[r²SCAN+D3(BJ)] Hf2SnS2Se4 (P3m1), +2% uniaxial strain along [11-20] (remark: without LO-TO splitting): ω_max(Γ) = 326 cm⁻¹
[PET-OMAD-S (machine-learned potential)] Au₂CdSnS₄ (I4̄2m, tetragonal) (remark: without LO-TO splitting): ω_max(Γ) = 299 cm⁻¹